DFT results

compound	space group	method	unit cell volume [Å³]	number of atoms in the cell
Mg1 Na1 Sb1	P4/nmm	GGA-PBE	167.4	6